| Formula | Symmetry | Theory | Result |
|---|---|---|---|
| monoclinic RuCoPdNiSi8 | Cm, no. 8 | MACE-MPA-0 (machine-learned potential) | cell volume V (24 atoms) 345.7 Å³ |
| Sr2CdAsP | Cmc21 | r2SCAN+rVV10 | cell volume V (Z = 4) 550.4 Å³ |
| ZrTa2O7 | Cm | r2SCAN | cell volume V (Z = 6) 850.2 Å³ |
| orthorhombic MgB4 | Pnma, no. 62 | revTPSS | cell volume (Z = 4) 176.6 Å³ |
| triclinic MgZnCdO3 | P1, no. 1 | r2SCAN | cell volume 157.4 Å³; number of formula units Z 2; volume per atom 13.12 Å³ |
| monoclinic Na5HfAs3 | P21/c, no. 14 | r2SCAN | unit cell volume 874.1 Å³; number of formula units Z 4 |
| UPt4Sn | F-43m | PET-OMat-S (machine-learned potential) | conventional cell volume 447.5 Å³; number of formula units Z 4 |
| hexagonal W4VC5 | P-6m2, no. 187 | PET-OMat-S (machine-learned potential) | conventional cell volume (10 atoms) 103.3 Å³ |
| Ac2IrHg | R3m | r2SCAN | cell volume V (hexagonal axes, Z = 3) 392.9 Å³; volume per atom 32.74 Å³ |
| orthorhombic Ra2SrHf3O9 | Fmmm, no. 69 | r2SCAN | unit-cell volume (Z = 8) 1756 Å³; volume per atom 14.63 Å³ |
| monoclinic Hg2Ge2P3Bi | C2, no. 5 | HSEsol | unit-cell volume 387.0 Å³; number of atoms in the cell 16 |
| cubic Cs3SO4F | P-43m, no. 215 | vdW-DF2 | unit cell volume 211.2 Å³; number of formula units Z 1; volume per atom 23.47 Å³ |
| B20 RhSi | P213, no. 198 | r2SCAN | conventional cell volume 102.6 Å³; number of atoms in the cell 8; volume per atom 12.83 Å³ |
| monoclinic NiPtCu2 | C2/m, no. 12 | EAM (force field) | cell volume (8 atoms) 96.80 Å³ |
| In2AlNAs2 | I-4m2 | PBEsol | unit-cell volume (Z = 2) 260.0 Å³ |
| cubic MgAl2Se4 | Fd-3m, no. 227 | PBEsol | unit cell volume 1235 Å³; number of atoms in the cell 56 |
| tetragonal ZnAl2SnN4 | I-42m, no. 121 | BEEF-vdW | conventional cell volume (Z = 2) 196.1 Å³ |
| alpha-ZrSi | - | r2SCAN0 | unit cell volume (8 atoms) 139.6 Å³ |
| tetragonal Mo2N | - | r2SCAN | conventional cell volume (12 atoms) 144.0 Å³; volume per atom 12.00 Å³ |
| rhombohedral Sc4AuAg2In | R-3m, no. 166 | PET-OMAD-S (machine-learned potential) | unit-cell volume (hexagonal axes, 24 atoms) 474.1 Å³ |
| triclinic Hg3Bi2P4 | P1, no. 1 | r2SCAN+rVV10 | conventional cell volume (Z = 8) 1804 Å³; volume per atom 25.06 Å³ |
| tetragonal KCuGaBO4 | I-4, no. 82 | r2SCAN+D4 | volume of the conventional unit cell (Z = 2) 170.5 Å³; volume per atom 10.66 Å³ |
| Cs2TcBr6 | Fm-3m | r2SCAN | unit cell volume 1230 Å³; number of atoms in the cell 36 |
| cubic K2TaNbO6 | Fm-3m, no. 225 | PBE+U | unit cell volume 520.9 Å³; number of formula units Z 4; volume per atom 13.02 Å³ |
| orthorhombic Cd3ZnO4 | Pmmm, no. 47 | MACE-MPA-0 (machine-learned potential) | volume of the conventional unit cell 102.1 Å³; number of formula units Z 1 |
| orthorhombic ordered CsZnSb0.5P0.5 | Pmma, no. 51 | r2SCAN | unit cell volume 389.4 Å³; number of atoms in the cell 12 |
| Sr4RuO6 | R-3c | r2SCAN | unit cell volume (hexagonal axes) 976.1 Å³; number of formula units Z 6 |
| NiAl7 | I4/mmm | MEAM (force field) | unit cell volume 242.4 Å³; number of formula units Z 2; volume per atom 15.15 Å³ |
| tetragonal Sn3CGe2 | I-4m2, no. 119 | PET-OMAD-S (machine-learned potential) | unit cell volume (Z = 2) 285.0 Å³; volume per atom 23.75 Å³ |
| HfZrV2N4 | P4/mmm | PBEsol | conventional cell volume 82.29 Å³; number of atoms in the cell 8; volume per atom 10.29 Å³ |
| hexagonal VReBr6 | P-62m, no. 189 | r2SCAN+U+rVV10 | unit-cell volume 448.0 Å³; number of formula units Z 2; volume per atom 28.00 Å³ |
| cubic NaClO3 | - | r2SCAN, at 300 K with vibrations | volume of the unit cell 290.4 Å³; number of atoms in the cell 20 |